Simulation summary

| Formula | Symmetry | Functional | Remark | Result |
|---|---|---|---|---|
| MoPd12 | Im-3, No. 204 | r2SCAN | - | conventional cell volume (26 atoms) 402.2 Å³ |
| Hf6CoSe2 | P-62m, No. 189 | r²SCAN+rVV10 | - | conventional cell volume 165.5 Å³; number of formula units Z 1 |
| Ruddlesden–Popper Sr3Ti2O7 | - | rigid-ion Morse (force field) | - | conventional cell volume (Z = 2) 315.0 Å³ |
| Sc3In2AlN6 | Amm2 | HSE06 | - | conventional cell volume 271.3 Å³; number of formula units Z 2; volume per atom 11.30 Å³ |
| Cs3KTe2 | P-4m2 | PET-OMAD-S (machine-learned potential) | - | conventional cell volume 322.5 Å³; number of formula units Z 1 |
| antifluorite magnesium stannide | - | optB86b-vdW | - | conventional cell volume (Z = 4) 311.8 Å³; volume per atom 25.98 Å³ |
| β-silicon nitride | - | LDA | - | conventional cell volume 144.2 Å³; number of atoms in the cell 14; volume per atom 10.30 Å³ |
| YTaB4 | P6/mmm, No. 191 | r2SCAN | - | conventional cell volume (Z = 1) 61.98 Å³ |
| Ti3S2Se4 | P-3m1, No. 164 | rev-vdW-DF2 | - | conventional cell volume 186.7 Å³; number of atoms in the cell 9 |
| Cs2PdTe2 | C2/m, No. 12 | TM | - | conventional cell volume 375.0 Å³; number of formula units Z 2; volume per atom 37.50 Å³ |
| Ba2CuTeSe6 | I4/m, No. 87 | PBEsol | - | conventional cell volume 551.5 Å³; number of atoms in the cell 20 |
| Ti2In5 | P4/mbm, No. 127 | r²SCAN+rVV10 | - | conventional cell volume (Z = 2) 297.6 Å³ |
| demicheleite-(Br) (bismuth sulfide bromide) | Pnma, No. 62 | PBE | it relaxed far from the starting structure | conventional cell volume (12 atoms) 385.1 Å³; volume per atom 32.09 Å³ |
| Hf2RuNiBi2 | I-42d | HSE06 | - | conventional cell volume (24 atoms) 496.0 Å³ |
| Sr2CdH6 | P-3m1 | PBEsol | - | conventional cell volume (9 atoms) 108.9 Å³; volume per atom 12.10 Å³ |
| W3Te | P4/nmm, No. 129 | r2SCAN | - | conventional cell volume (Z = 2) 154.4 Å³ |
| Ga5AlPNAs4 | Cm, No. 8 | PET-OMat-S (machine-learned potential) | - | conventional cell volume 500.5 Å³; number of atoms in the cell 24 |
| TiNiSi4 | R-3m, No. 166 | PET-OMat-S (machine-learned potential) | - | conventional cell volume (hexagonal axes, 18 atoms) 267.1 Å³ |
| CaZnSn | P63mc, No. 186 | r²SCAN+rVV10 | - | conventional cell volume 139.3 Å³; number of atoms in the cell 6; volume per atom 23.22 Å³ |
| Mg3ZnN | Pm-3m, No. 221 | mBEEF | - | conventional cell volume 76.34 Å³; number of formula units Z 1 |
| HfAl3 | Fmmm | PBE | - | conventional cell volume 278.5 Å³; number of atoms in the cell 16; volume per atom 17.40 Å³ |
| K2BH4 | P3m1, No. 156 | r²SCAN+rVV10 | - | conventional cell volume 146.8 Å³; number of atoms in the cell 7 |
| Y2Ag2Ga3 | C2/m | r²SCAN+D3(BJ)-ATM+SOC | - | conventional cell volume (Z = 2) 277.9 Å³ |
| Rh4Ni | I4/m, No. 87 | SG4 | - | conventional cell volume 129.4 Å³; number of formula units Z 2; volume per atom 12.94 Å³ |
| SrPd3H | Pm-3m, No. 221 | r²SCAN+rVV10 | - | conventional cell volume 74.45 Å³; number of formula units Z 1 |
| L12 PtPd3 | Pm-3m, No. 221 | PBEsol | - | conventional cell volume 58.58 Å³; number of atoms in the cell 4 |
| Zr3Ga | Pm-3m, No. 221 | PBEsol+SOC | - | conventional cell volume (4 atoms) 79.25 Å³ |
| AuAg2CuIn | R3m, No. 160 | r2SCAN | - | conventional cell volume (hexagonal axes) 262.3 Å³; number of formula units Z 3 |
| Mn2SbVO6 | P21/c, No. 14 | r2SCAN | not the ground state | conventional cell volume (Z = 2) 215.8 Å³ |
| MoIr3Co2 | P-1 | r2SCAN | doubtful | conventional cell volume 80.61 Å³; number of atoms in the cell 6; volume per atom 13.43 Å³ |
| GeSiO4 | P312, No. 149 | r2SCAN | - | conventional cell volume 198.4 Å³; number of formula units Z 2 |
| CaLa2PtN | P4/mmm | r2SCAN | - | conventional cell volume 117.7 Å³; number of formula units Z 1 |